Computed values

Formula; Symmetry; Case; Functional; Calculated Eg [eV]
Cl₂H₂HgS; Cmc2₁, #36; -; HSE06; 3.6
HgSe₄SiTl₂; I-42m, #121; at 1 GPa; HISS+SOC; 1.3